r²SCAN+rVV10 gives the Ca2AsCl(0001) surface [R-3m, No. 166] a surface ionization potential of 4.19 eV.

DFT (r2SCAN) predicts that Pd6Sn2Sb [P-62m, No. 189] has a mean atoms-in-molecules (AIM) basin volume for Pd of 17.3 Å³, a mean atoms-in-molecules (AIM) basin volume for Sn of 16.7 Å³ and a mean atoms-in-molecules (AIM) basin volume for Sb of 17.0 Å³.

DFT (r2SCAN) predicts that the 119Sn Mössbauer effect in Sr2MnSnO6 [Fm-3m, No. 225] has a Sn Mössbauer shift δ (w.r.t. CaSnO3 or SnO2) of -0.05 mm/s, a QS(Sn) of 0.00 mm/s, an electric field gradient (EFG) Vzz at tin nuclei of 0.015 ×10²¹ V/m² and a Sn quadrupolar asymmetry parameter ηQ of 0.00.

HSE06 + spin-orbit coupling predicts that conduction electrons in CdSiAsP [I212121, No. 24] has a Seebeck coefficient (1e+18 cm⁻³ doping, 600 K) of -495 μV/K, a Seebeck coefficient (1e+19 cm⁻³ doping, 600 K) of -306 μV/K, a Seebeck coefficient (1e+20 cm⁻³ doping, 600 K) of -155 μV/K and a Seebeck coefficient (1e+21 cm⁻³ doping, 600 K) of -72 μV/K.